When a (0001) slab of trigonal Ir2SrO6 in P-31m is calculated with r2SCAN (remark: may be polar), the surface energy σ is 1.08 J/m^2. We ran PBEsol on Zr3TeSe2 in R32 and found that its B0 is 120 GPa. When Sr2YNbO6 in P21/c is calculated with r2SCAN, the modulus of rigidity is 78 GPa and the E is 198 GPa. We ran PET-OMat-S (machine-learned potential) on hexagonal Ti3Nb3Ge2Si in P-62m and found that its minimum optical phonon frequency ω_min at the Γ point (imaginary modes negative) is 139.8 cm^-1.